First-principles data

When CaSiO3 (P-1) is measured, the static permittivity is 6.17 (wollastonite, 293 K). When breyite (monocalcium silicate) [#2] is calculated with r²SCAN, the static relative permittivity is 9.